Calculated properties

| crystal | symmetry | case | functional | result |
|---|---|---|---|---|
| barium strontium copper oxide (BaSrCu3O5) | Amm2 | under biaxial strain of -2% in the (001) plane | r2SCAN | wavenumber of the lowest-lying optical phonon at the Brillouin zone centre (negative if imaginary) 59.36 cm-1 |
| Ga2AsBi | I-42d | - | r2SCAN | wavenumber of the lowest-lying optical phonon at the Brillouin zone centre (negative if imaginary) 49.91 cm-1; lattice thermal conductivity at 300 K, averaged over x, y and z 10.45 W m⁻¹ K⁻¹; in-plane (⊥ c) lattice thermal conductivity at 300 K 10.64 W m⁻¹ K⁻¹; lattice thermal conductivity in the c direction at 300 K 10.07 W m⁻¹ K⁻¹; lattice thermal conductivity (κxx + κyy + κzz)/3 at 300 K with one isotope per element 10.51 W m⁻¹ K⁻¹ |
| hafnium silicide (Hf3Si2) | P4/mbm | - | PET-OMat-S (machine-learned potential) | wavenumber of the lowest-lying optical phonon at the Brillouin zone centre (negative if imaginary) 98.20 cm-1 |
| Ag5SnSb | P4/mmm | - | PBEsol | wavenumber of the lowest-lying optical phonon at the Brillouin zone centre (negative if imaginary) 21.14 cm-1 |
| BiInSb2S6 | Cm | - | rVV10 | wavenumber of the lowest-lying optical phonon at the Brillouin zone centre (negative if imaginary) 46.70 cm-1 |
| GaGeO3 | P-31m | -2.4% uniaxial strain parallel to [11-20] | r2SCAN | wavenumber of the lowest-lying optical phonon at the Brillouin zone centre (negative if imaginary) 144.6 cm-1; mean high-frequency relative permittivity 3.694; direction-averaged n(0) 1.922 |
| intermetallic Cr5Ta | P6/mmm | - | r2SCAN | wavenumber of the lowest-lying optical phonon at the Brillouin zone centre (negative if imaginary) 89.14 cm-1 |
| rubidium tin magnesium telluride (Rb2SnMg2Te4) | C2/m | - | PBEsol | wavenumber of the lowest-lying optical phonon at the Brillouin zone centre (negative if imaginary) 39.72 cm-1; mean high-frequency relative permittivity 7.222; direction-averaged n(0) 2.687 |
| indium gallium antimonide (In3Ga2Sb5) | I-4m2 | - | PET-OMAD-S (machine-learned potential) | wavenumber of the lowest-lying optical phonon at the Brillouin zone centre (negative if imaginary) 37.40 cm-1; lattice thermal conductivity at 300 K, averaged over x, y and z 8.348 W m⁻¹ K⁻¹; in-plane (⊥ c) lattice thermal conductivity at 300 K 9.365 W m⁻¹ K⁻¹; lattice thermal conductivity (κxx + κyy + κzz)/3 at 300 K with one isotope per element 8.400 W m⁻¹ K⁻¹ |
| intermetallic ZrAuGa | F-43m | - | PBEsol | wavenumber of the lowest-lying optical phonon at the Brillouin zone centre (negative if imaginary) 166.4 cm-1; signed birefringence (nε − nω) 0.000 |
| rubidium sodium cadmium phosphide (RbNaCd2P2) | P4mm | lattice fixed to that of RbNaMg2P2 | r²SCAN+D4 | wavenumber of the lowest-lying optical phonon at the Brillouin zone centre (negative if imaginary) 75.80 cm-1 |
| intermetallic MnFeGa2 | Fm-3m | lattice fixed to that of MnFeAl2 | PET-OMat-S (machine-learned potential) | wavenumber of the lowest-lying optical phonon at the Brillouin zone centre (negative if imaginary) 183.1 cm-1 |